DFT results

Compound	Space group	Method	Remark	Calculated minimum direct band gap [eV]
BeSiS₃	C222	HSE06	-	3.33
AmBa₆Cl₂F₁₂	P6̄	HSE06	-	2.69
SmO₂H₂F	P2₁/m	HSE06	4f levels left out	6.37
AuCsSiTe₃	P2₁3	HSE06	-	1.93